crystal & space group & functional & remark & result \\
\hline
CaLaIr$_{2}$Ga & Imm2, No. 44 & DFT (r2SCAN) & - & cell volume per atom 21.3 A^3/atom \\
Zn5Ga2 & I4/mmm & DFT (r2SCAN) & - & ε$_{2}$ at 0.5 eV excluding the intraband (Drude) term 181; ε$_{2}$ at 0.75 eV excluding the intraband (Drude) term 121; ε$_{2}$ at 1 eV excluding the intraband (Drude) term 58; ε$_{2}$ at 1.25 eV excluding the intraband (Drude) term 32; ε$_{2}$ at 1.5 eV excluding the intraband (Drude) term 26; ε$_{2}$ at 2 eV excluding the intraband (Drude) term 21 \\
ZrIr$_{3}$B$_{2}$ & P6/mmm, No. 191 & DFT (r2SCAN) & - & avg. Im ε$_{inter}$ for λ from 800 to 2500 nm 27 \\
Zn$_{4}$OTe$_{3}$ & P$\bar{4}$3m, No. 215 & hybrid DFT (HSE06) & doubtful & calculated minimum vertical band gap 0.576 eV \\